Calculated properties

r2SCAN run on Rh₃InSr₂O₈ (space group R3m) finished: heat capacity C_v at 50 K = 46 J/(mol K), heat capacity C_v at 100 K = 111 J/(mol K), heat capacity C_v at 200 K = 216 J/(mol K), heat capacity C_v at 298 K = 273 J/(mol K), heat capacity C_v at 600 K = 326 J/(mol K), heat capacity C_v at 1000 K = 340 J/(mol K)
r2SCAN+rVV10 run on Tl3Np3PuSe8 (space group R-3m) finished: energy above the convex hull = 24 meV atom⁻¹, cohesive energy of the solid = 4.55 eV/atom, electronic density of states at the Fermi level N(E_F) = 0.48 per eV per atom, band-structure Sommerfeld coefficient γ_band = 17.1 mJ/(mol K²), calculated density = 7.78 g/cm3, formation energy E_f calculated with spin–orbit coupling (SOC) = -1.354 eV/atom
r2SCAN run on ScS (space group P-6m2) finished: lowest Γ-point phonon frequency excluding acoustic modes (imaginary reported as negative) = 285.4 cm-1, average linear CTE at room temperature = 11.53 10⁻⁶/K, linear thermal expansivity normal to the c-axis at room temperature = 12.26 10⁻⁶/K, CTE ∥ c at room temperature = 10.06 10⁻⁶/K, overall Grueneisen parameter (T = 300 K) = 1.642, isobaric heat capacity C_p at room temperature = 47.54 J/(mol K)
PBEsol+DMFT run on Al₂PtNi (space group P4/mmm) finished: Sommerfeld parameter γ = 4.244 mJ/(mol K²)
r2SCAN run on Zn₃Mg₆Ca₂ (space group P6̄2m) finished: energy above the convex hull = 107 meV atom⁻¹, cohesive energy of the solid = 1.76 eV/atom, electronic density of states at the Fermi level N(E_F) = 0.60 per eV per atom, band-structure Sommerfeld coefficient γ_band = 15.6 mJ/(mol K²), calculated density = 2.64 g/cm3
PBEsol+DMFT run on ordered Zr₀.₅Ti₀.₅Sb (space group R3̄m) finished: Sommerfeld parameter γ = 5.480 mJ/(mol K²)
r2SCAN run on RuFeTi₆ (space group I4/mmm) finished: energy above the convex hull = 63 meV atom⁻¹, cohesive energy of the solid = 5.09 eV/atom, electronic density of states at the Fermi level N(E_F) = 1.02 per eV per atom, band-structure Sommerfeld coefficient γ_band = 19.20 mJ/(mol K²), calculated density = 5.97 g/cm3
r2SCAN+U run on InCoSr₂O₅ (space group Cmc2₁) finished: heat capacity C_v at 50 K = 34.2 J/(mol K), heat capacity C_v at 100 K = 88.2 J/(mol K), heat capacity C_v at 200 K = 157.5 J/(mol K), heat capacity C_v at 298 K = 187.2 J/(mol K), heat capacity C_v at 600 K = 214.2 J/(mol K), heat capacity C_v at 1000 K = 220.5 J/(mol K)